First-principles data

r²SCAN run on Cr2HfS4 in C2/m, no. 12 finished: ΔHf = -1.22 eV per atom